Na2ZnGe [P63/mmc, hexagonal] by DFT-r2SCAN => total magnetic moment 0.00 μB per formula unit
Fe3PdNi12 [P4/mmm, tetragonal] by DFT-HSE06 => magnetic moment per formula unit 20.51 μB
Li6O2(O2) [P-3m1, trigonal] by DFT-r2SCAN => total spin moment 0.00 μB per formula unit
Li2SnMn3O8 [Cc, monoclinic] by PBE+U => magnetic moment 0.00 μB/formula unit
TiWCrC3 [P3m1, trigonal] by WC (remark: another spin order may be lower) => total spin moment 1.80 μB/formula unit
AgTiF6 [P-1, triclinic] by DFT-PBE => total spin moment per formula unit 0.00 μB
WRh3 [P63/mmc, hexagonal] by DFT-r2SCAN => total magnetization per formula unit 0.00 Bohr magnetons
Eu4MgIn3 [R-3m, rhombohedral] by DFT-HSE06 (remark: another spin order may be lower) => magnetic moment 28.51 μB per formula unit
Cs3PO4 [Imm2, orthorhombic] by DFT-PBEsol => net moment 0.00 μB/formula unit
Sn2CoNi9 [P4/mmm, tetragonal] by DFT-r2SCAN (remark: another spin order may be lower) => total magnetic moment per formula unit 5.03 μB
monoclinic Na2CO3 by DFT-r2SCAN => magnetic moment 0.00 μB per formula unit
Ru7C [P21] by DFT-r2SCAN => total magnetic moment 0.00 μB/formula unit
Ti4CuAu3 [Pmm2, orthorhombic] by DFT-PBEsol => total magnetic moment 0.00 μB per formula unit
Li4Tl [I4/m, tetragonal] by DFT-r2SCAN => magnetic moment per formula unit 0.00 μB
Li4Mn3GaO8 [C2, monoclinic] by PBE+U (remark: another spin order may be lower) => net magnetic moment 4.0 μB per formula unit
MnCoSn2O6 [R3, rhombohedral] by DFT-PBEsol (remark: not the ground state) => total spin moment 7.99 μB per formula unit
RbMnFeCl5 [C2/c, monoclinic] by r2SCAN+U+rVV10 => magnetic moment 0.00 μB per formula unit
MnVO4 [Cmmm, orthorhombic] by BLYP (remark: doubtful) => magnetic moment per formula unit 3.62 μB
HoO(OH) [P63mc, hexagonal] by r2SCAN+rVV10 (remark: 4f moments left out) => total magnetic moment 0.00 μB per formula unit
NaSbTe2 [R-3m, rhombohedral] by r2SCAN+rVV10 => total magnetic moment 0.00 μB per formula unit
In3AlAs4 [I-42m, tetragonal] by r2SCAN+rVV10 => total magnetic moment 0.00 μB/formula unit
LiGaGeSiN4 [I-4, tetragonal] by r2SCANh => total spin moment 0.00 μB per formula unit
Ba2YOsO6 [Fm-3m] by DFT-PBEsol (remark: not the ground state) => total spin moment per formula unit 2.63 μB
HgMnGeO4 [Pnma] by r2SCAN+U+rVV10 => magnetic moment 0.00 μB per formula unit
CuHgPu2O8 [P2/m] by r2SCAN+U => net moment 0.00 μB/formula unit
Zr3Si [P42/n, tetragonal] by r2SCAN+rVV10 => net magnetic moment 0.00 μB/formula unit
LaSbTe [P4/nmm] by DFT (LDA) => magnetic moment per formula unit 0.00 μB
FePd2Pt [Fmmm] by PBEsol+SOC (remark: another spin order may be lower) => magnetic moment per formula unit 3.99 μB
Cr2As [Fm-3m, cubic] by DFT-HSE06 (remark: not the ground state) => total spin moment per formula unit 9.00 μB
LaZnSb2 [P4/nmm, tetragonal] by r2SCAN+rVV10 => total spin moment per formula unit 0.00 μB
Cu2RuO4 [Imma, orthorhombic] by DFT-r2SCAN => magnetic moment 2.00 μB per formula unit
AlV2Se4 [P21/m, monoclinic] by r2SCAN+rVV10 (remark: the magnetic order is undecided) => total spin moment per formula unit 2.09 μB